monoclinic NbVS5 (P2_1/m); r2SCAN+D3(BJ); unit cell volume (14 atoms) 257.7 Å³; volume per atom 18.40 Å³
LiSrBiTe (I4/mmm); r2SCAN+rVV10; unit cell volume 470.1 Å³; number of formula units Z 4
orthorhombic Sn3Pb3C4Ge2 (Pmm2); DFT (PBEsol); unit cell volume 251.9 Å³; number of atoms in the cell 12
triclinic Pd2Cu13 (P-1); DFT (r2SCAN); unit cell volume 179.3 Å³; number of formula units Z 1
rhombohedral carbon dioxide (R-3m); HSE06+D3 (remark: doubtful: two programs disagree under rVV10); unit cell volume (hexagonal axes, Z = 3) 139.0 Å³
K4Na2PAs (P-6m2); DFT (r2SCAN); unit cell volume 250.2 Å³; number of formula units Z 1
monoclinic Pd2GeSi (P2_1); SevenNet-l3i5 (machine-learned potential) (remark: doubtful: it relaxed to a cell whose proportions differ from the given one's by over 8%); unit cell volume (8 atoms) 122.2 Å³; volume per atom 15.27 Å³
orthorhombic AgPaTe3 (Cmcm); r2SCANh; unit cell volume (20 atoms) 596.6 Å³